Simulation summary

compound  space group  system  theory  remark  result
LiMgTa2O4F  P-6c2, No. 188  -  DFT-r2SCAN  -  bulk modulus B 151 GPa
potassium zinc phosphide (KZn4P3)  R-3m, No. 166  K vacancy, in the growth limit that most favours this defect  r²SCAN with HSE06 band edges  -  defect formation energy with EF halfway between the VBM and CBM 0.20 eV
Mn-Cu-Zn compound MnCu3Zn4  P4/mmm, No. 123  (100)-plane biaxial strain: +1.5%  DFT-PBEsol  -  DOS near EF (about ±0.2 eV) 0.348 states/eV per atom; spin polarization around the Fermi energy -18.67 %; max. atomic spin moment ms 2.700 μ_B; elastic strain energy 3.190 meV per atom; average in-plane stress (σxx + σyy)/2 (tensile > 0) 2.792 GPa
CuAu-type In0.5Ga0.5P  -  conduction-band electrons  r²SCAN with spin–orbit coupling  -  thermopower at 300 K for a doping level of 1e+18 cm⁻³ -227 μV K⁻¹; thermopower at 300 K for a doping level of 1e+19 cm⁻³ -106 μV K⁻¹; thermopower at 300 K for a doping level of 1e+20 cm⁻³ -59 μV K⁻¹
Nowotny–Juza LiMgAs  -  -  r²SCAN with spin–orbit coupling  -  thermoelectric power of the undoped crystal at 900 K -437 μV K⁻¹
Nb-W-Mo compound NbW2Mo  Fm-3m, No. 225  Ta incorporated on the Nb sublattice, 12.5% Ta doping  WC  -  DOS near EF (about ±0.4 eV) 0.482 states/eV per atom
Sc3Rh2PtGa3  P-62m  -  DFT-r2SCAN  -  Im ε_inter at ħω = 3 eV 16; Im ε_inter at ħω = 5 eV 8.3
C14H17N3O4  P-1, No. 2  -  r²SCAN+rVV10  -  N 2p electron count per atom (filled states) 3.9; band center ε_2p − E_VBM of occupied N states -4.45 eV
gadolinium copper sulfide (GdCuS2)  P21/c, No. 14  -  DFT-r2SCAN  -  first-order pressure coefficient of the electronic gap 4.8 meV/GPa; theoretical ∂Eg/∂(ln V) -0.40 eV; theoretical aV (lowest direct gap) -0.40 eV; d ln M/d ln V 0.01; bulk modulus under hydrostatic loading 83.7 GPa
Sr4AgAuN  Cmcm  -  DFT-r2SCAN  -  bare plasma frequency ωpl 2.63 eV; rms electron group velocity at EF 4.29 ×10⁵ m/s; product of electrical resistivity ρ and carrier mean free path λ 33.1 ×10⁻¹⁶ Ω m²; minimum plasma energy ħω_p 2.31 eV; max. plasma freq. 2.83 eV; ρλ along the most favorable axis 31.0 ×10⁻¹⁶ Ω m²
lithium strontium oxide (LiSrO)  P4/nmm, No. 129  -  DFT-r2SCAN  -  average volume per atom 18.2 Å^3/atom
V-Rh-Pd compound V2Rh3Pd  Cmmm, No. 65  -  DFT-r2SCAN  -  abs. cross section per particle volume (small sphere in water, 400–700 nm) 7.3 μm²/μm³; abs. cross section per particle volume (small sphere in water, 700–1350 nm) 2.3 μm²/μm³
ordered Hf0.5Zr1.5Ag  P4mm, No. 99  -  DFT-r2SCAN  -  reflectivity (450 nm) 61 %; reflectivity (550 nm) 54 %; reflectivity (633 nm) 57 %; reflectivity (650 nm) 57 %
6H-perovskite Ba3MgIr2O9  -  -  DFT-r2SCAN  -  closest Ir–O contact distance 1.94 Å; closest Mg–O contact distance 2.09 Å; closest Ba–O contact distance 2.87 Å
In3AsSe6  P-1, No. 2  -  r²SCAN+rVV10  -  B/G 2.49; longitudinal sound velocity 2.73 km/s; transverse sound velocity 1.40 km/s; average sound velocity 1.57 km/s; TD 155 K; minimum lattice thermal conductivity 0.34 W/mK
tetragonal Fe2B(211) on orthorhombic AlInN2(010) [wurtzite (10-10)]  -  -  r²SCAN+rVV10  this method failed a lab check: work of separation  interfacial work of separation 2.75 J m-2